Simulation summary

| formula | space group | method | density ρ [g/cm³] | ΔE vs. competing phases [meV per atom] | atomisation energy per atom [eV per atom] | Fermi-level density of states [per eV per atom] | measured |
|---|---|---|---|---|---|---|---|
| trigonal LiCaAu2P2 | P-3m1, No. 164 | r2SCAN | 7.23 | 53 | 3.59 | 0.18 | - |
| tetragonal HfGeTe | P4/nmm, No. 129 | r2SCAN+rVV10 | 9.91 | 14 | 5.18 | 0.12 | density = 9.88 g/cm³ (tetragonal, X-ray density) |